Simulation summary

According to r2SCAN, pyrochlore Dy₂Tc₂O₇ has a mean Tc spin magnetic moment including the spin polarization it induces of 2.83 μB.